PtCu7 (Fm-3m); DFT (r2SCAN); net magnetic moment 0.00 μB per formula unit
Zr4CN3 (P4/mmm); DFT (r2SCAN); total spin moment 0.00 μB per formula unit